[DFT-PBEsol] KBaGa (P-3m1): volume of the conventional unit cell (6 atoms) = 282.9 Å³
[B3LYP] TlCuS2 (P-4m2): unit cell volume (4 atoms) = 94.48 Å³